When AmSc$_{2}$Ra$_{3}$O$_{9}$ [No. 164] is calculated with r²SCAN, the energy above hull is 0.0 meV/atom, the cohesive energy is 5.81 eV/atom, the density is 8.35 g/cm³ and the formation energy with spin-orbit coupling is -3.175 eV/atom.